tetragonal YCr₄C₄ in I4/m
functional: r²SCAN
volume of the conventional unit cell: 194.4 Å³
number of formula units Z: 2

orthorhombic GaB₃Sb₄ in Amm2
functional: r²SCAN
volume of the conventional unit cell: 331.5 Å³
number of formula units Z: 2

Sc3Ti4WRu4Os4 in Fm-3m
functional: r²SCAN
volume of the conventional unit cell: 1940 Å³
number of formula units Z: 8

rutile niobium(IV) oxide in P4₂/mnm
functional: PBEsol
volume of the conventional unit cell: 69.96 Å³
number of formula units Z: 2
volume per atom: 11.66 Å³

Au3Cu in Pm-3m
functional: r²SCAN
volume of the conventional unit cell (4 atoms): 64.42 Å³

cubic Rb₂ZrBr₆ in Fm3̄m
functional: PET-OMat-S (machine-learned potential)
volume of the conventional unit cell: 1335 Å³
number of atoms in the cell: 36

hexagonal Fe₁₂SnPbBi₂ in P6̄m2
functional: PBEsol
volume of the conventional unit cell (Z = 1): 229.0 Å³

orthorhombic Ba₈Hf₃Sb₄O₂₄ in Cmmm
functional: r²SCAN
volume of the conventional unit cell (78 atoms): 1136 Å³

orthorhombic Sr₂SnS₃F₂ in Pnma
functional: HSE06
volume of the conventional unit cell (32 atoms): 678.1 Å³
volume per atom: 21.19 Å³

beta-trisilicon tetranitride
functional: WC
volume of the conventional unit cell (Z = 2): 148.1 Å³
volume per atom: 10.58 Å³

Zr4C2O in C2/m
functional: r²SCAN
volume of the conventional unit cell: 203.6 Å³
number of atoms in the cell: 14

SrZrO3 in Imma
functional: MACE-MPA-0 (machine-learned potential)
volume of the conventional unit cell (20 atoms): 288.4 Å³

ZnHg2In3P3S3 in Cm
functional: r²SCAN
volume of the conventional unit cell: 595.9 Å³
number of atoms in the cell: 24

fluorite-type copper dialuminide
functional: PET-OMAD-S (machine-learned potential)
volume of the conventional unit cell (Z = 4): 188.0 Å³

tetragonal ZrHfO₄ in P4̄m2
functional: r²SCAN
volume of the conventional unit cell: 66.71 Å³
number of formula units Z: 1
volume per atom: 11.12 Å³

monoclinic CaCoCrVSe₆ in Cm
functional: r²SCAN
volume of the conventional unit cell: 2552 Å³
number of formula units Z: 12